DFT results

* tetragonal Mg<sub>2</sub>SiSe<sub>4</sub> (I-42m): HSE06 hybrid DFT unit cell volume (14 atoms) 380.6 Å³
* orthorhombic InGaAlAs<sub>3</sub> (Imm2): DFT (PBEsol) unit cell volume 294.1 Å³, number of atoms in the cell 12
* rhombohedral BaLi<sub>4</sub>As<sub>2</sub> (R-3m): r2SCAN meta-GGA unit cell volume (hexagonal axes, 21 atoms) 434.3 Å³, volume per atom 20.68 Å³
* perovskite potassium zinc fluoride: r2SCAN meta-GGA unit cell volume (Z = 1) 66.25 Å³
* orthorhombic TaMoAu<sub>2</sub> (Pmmm): MACE-MPA-0 (machine-learned potential) unit cell volume (Z = 1) 67.93 Å³
* WSnS4 (I-4): DFT (PBE) unit cell volume 399.9 Å³, number of formula units Z 2
* tetragonal LiFeF<sub>4</sub> (I-4): DFT (PBEsol) unit cell volume (Z = 2) 300.3 Å³
* orthorhombic LaAgCuZn<sub>3</sub> (Amm2): DFT (PBEsol) unit cell volume (Z = 2) 210.6 Å³
* rhombohedral La<sub>3</sub>Ir<sub>2</sub> (R-3): r2SCAN meta-GGA unit cell volume (hexagonal axes) 1205 Å³, number of formula units Z 9
* rhombohedral ordered Si<sub>0.125</sub>Ge<sub>0.875</sub> (R3): DFT-LDA unit cell volume (hexagonal axes) 467.0 Å³, number of atoms in the cell 24, volume per atom 19.46 Å³
* Ba3SeCl4 (I4/mcm): DFT (PBE) unit cell volume (32 atoms) 995.2 Å³, volume per atom 31.10 Å³
* trigonal Cd<sub>5</sub>HgTe<sub>6</sub> (P3m1): Stillinger-Weber (force field) unit cell volume (12 atoms) 407.2 Å³
* hexagonal TaNi<sub>7</sub> (P-6m2): SevenNet-l3i5 (machine-learned potential) unit cell volume 91.97 Å³, number of atoms in the cell 8
* monoclinic Ag<sub>2</sub>HgSnSe<sub>2</sub>Te<sub>2</sub> (C2): DFT (PBEsol) unit cell volume 479.7 Å³, number of atoms in the cell 16
* GaAlP2 (P-4m2): PET-OMat-S (machine-learned potential) unit cell volume (4 atoms) 83.52 Å³
* monoclinic LaAs<sub>5</sub> (P2<sub>1</sub>/m): r2SCAN meta-GGA unit cell volume 599.3 Å³, number of formula units Z 4, volume per atom 24.97 Å³
* tetragonal Li<sub>2</sub>RaSnSe<sub>4</sub> (I-42m): DFT (PBEsol) unit cell volume 436.4 Å³, number of atoms in the cell 16
* monoclinic GaAl<sub>4</sub>As<sub>5</sub> (P2<sub>1</sub>): HSE06 hybrid DFT unit cell volume 458.8 Å³, number of formula units Z 2, volume per atom 22.94 Å³
* orthorhombic OsSiTe (Pmn2<sub>1</sub>): r²SCAN+rVV10 unit cell volume (6 atoms) 112.0 Å³
* tetragonal PbBr<sub>2</sub> (lead(II) bromide) (P4<sub>2</sub>/mnm): SevenNet-0 (machine-learned potential) unit cell volume 240.4 Å³, number of formula units Z 2
* monoclinic Hf<sub>3</sub>S<sub>2</sub>Se<sub>3</sub>Te (Cm): rVV10 unit cell volume 463.1 Å³, number of formula units Z 2, volume per atom 25.73 Å³
* ScInGe2O7 (C2): MACE-MPA-0 (machine-learned potential) unit cell volume (Z = 2) 289.8 Å³, volume per atom 13.17 Å³
* monoclinic LaPN<sub>2</sub> (C2/c): r2SCAN meta-GGA unit cell volume (16 atoms) 279.8 Å³, volume per atom 17.49 Å³
* Ti2TaRh3 (P4/mmm): SevenNet-l3i5 (machine-learned potential) unit cell volume 93.27 Å³, number of atoms in the cell 6
* cubic potassium hexaiodoplatinate(IV): DFT (PBEsol) unit cell volume 1353 Å³, number of atoms in the cell 36
* PtPbS (Pca21): DFT (PBEsol) unit cell volume (Z = 4) 240.9 Å³
* 3R-LaCuO<sub>2</sub>: WC unit cell volume (hexagonal axes) 212.4 Å³, number of formula units Z 3, volume per atom 17.70 Å³
* triclinic AgBiP<sub>2</sub>S<sub>6</sub> (P-1): BLYP (remark: it relaxed far from the starting structure) unit cell volume 978.8 Å³, number of atoms in the cell 20
* rhombohedral AuIn<sub>2</sub>Pd<sub>2</sub>Sb (R-3m): r2SCAN meta-GGA unit cell volume (hexagonal axes, Z = 3) 369.5 Å³
* CaMgSi2O6 (P1): r2SCAN meta-GGA unit cell volume 357.9 Å³, number of formula units Z 3
* tetragonal Ba<sub>5</sub>As<sub>2</sub>OSe (P4/mmm): HSE06 hybrid DFT unit cell volume 310.4 Å³, number of formula units Z 1
* 1T-Sc2CCl2 (P-3m1): HSE06+D3(BJ) unit cell volume 86.95 Å³, number of atoms in the cell 5